crystal & space group & functional & remark & result \\
\hline
KAgZrTe2S & P21/m & r²SCAN+rVV10 & - & volume of the conventional unit cell (12 atoms) 331.4 Å³ \\
Co3TaO6 & P1 & r²SCAN+U & - & volume of the conventional unit cell 105.7 Å³; number of formula units Z 1 \\
HfPtNiCu & Pmmm & hybrid DFT (HSE06) & - & volume of the conventional unit cell 57.87 Å³; number of formula units Z 1; volume per atom 14.47 Å³ \\
CdHg$_2$Te$_3$ & Cmc2$_1$, no. 36 & Stillinger-Weber (force field) & - & volume of the conventional unit cell 811.0 Å³; number of formula units Z 4 \\
V$_8$Pd & I4/mmm, no. 139 & HISS & - & volume of the conventional unit cell 234.5 Å³; number of formula units Z 2; volume per atom 13.03 Å³ \\
MnHfO3 & R-3 & DFT (r2SCAN) & - & volume of the conventional unit cell (hexagonal axes) 363.0 Å³; number of atoms in the cell 30; volume per atom 12.10 Å³ \\
SrNiRhSb$_2$ & P4/nmm, no. 129 & DFT (r2SCAN) & - & volume of the conventional unit cell 212.1 Å³; number of formula units Z 2; volume per atom 21.21 Å³ \\
V$_2$Co$_3$ & Cmcm, no. 63 & PET-OMat-S (machine-learned potential) & - & volume of the conventional unit cell (20 atoms) 230.9 Å³ \\
Lu2SiGeO7 & Cm & DFT-PBEsol & - & volume of the conventional unit cell 287.3 Å³; number of atoms in the cell 22 \\
Ag$_2$CdGeSe$_2$Te$_2$ & P1, no. 1 & DFT-PBEsol & - & volume of the conventional unit cell (Z = 1) 225.5 Å³ \\
FrLaO$_2$ & R$\bar{3}$m, no. 166 & hybrid DFT (HSE06) & - & volume of the conventional unit cell (hexagonal axes) 261.5 Å³; number of atoms in the cell 12 \\
Rh$_2$Mg$_2$Sn & P$\bar{3}$m1, no. 164 & rev-vdW-DF2 & - & volume of the conventional unit cell (Z = 1) 92.38 Å³; volume per atom 18.48 Å³ \\
Sc$_4$O$_2$SbTe & P$\bar{6}$m2, no. 187 & SevenNet-0 (machine-learned potential) & - & volume of the conventional unit cell 138.4 Å³; number of formula units Z 1 \\
LaCuAsI & P$\bar{3}$m1, no. 164 & DFT (r2SCAN) & - & volume of the conventional unit cell (8 atoms) 229.8 Å³; volume per atom 28.73 Å³ \\
MgGa$_2$GeN$_4$ & Pmm2, no. 25 & DFT-PBEsol & doubtful: it relaxed to a cell whose proportions differ from the given one's by over 8% & volume of the conventional unit cell 93.07 Å³; number of formula units Z 1; volume per atom 11.63 Å³ \\
MgNbPt$_2$ & P4/mmm, no. 123 & optB88-vdW & - & volume of the conventional unit cell 64.72 Å³; number of formula units Z 1 \\
ThFe$_3$Co$_2$ & P6/mmm, no. 191 & DFT (r2SCAN) & - & volume of the conventional unit cell (6 atoms) 90.18 Å³; volume per atom 15.03 Å³ \\
AgIn$_3$ & P$\bar{3}$m1, no. 164 & DFT-PBEsol & - & volume of the conventional unit cell 92.02 Å³; number of formula units Z 1 \\
Ru$_2$Pt$_4$CoCu & C222, no. 21 & DFT-PBEsol & - & volume of the conventional unit cell (Z = 2) 218.1 Å³ \\
GaSe & Cm, no. 8 & DFT (LDA) & - & volume of the conventional unit cell (Z = 4) 187.6 Å³ \\
AlAs & - & vdW-DF-cx & - & volume of the conventional unit cell (Z = 4) 187.7 Å³ \\
HfTiCoNi & Amm2 & hybrid DFT (HSE06) & - & volume of the conventional unit cell 116.0 Å³; number of formula units Z 2; volume per atom 14.51 Å³ \\
LaSbOSe2 & P-42m & DFT (r2SCAN) & - & volume of the conventional unit cell 499.8 Å³; number of formula units Z 4 \\
FrAlPo$_2$ & C2/c, no. 15 & DFT (r2SCAN) & - & volume of the conventional unit cell 729.1 Å³; number of atoms in the cell 16; volume per atom 45.57 Å³ \\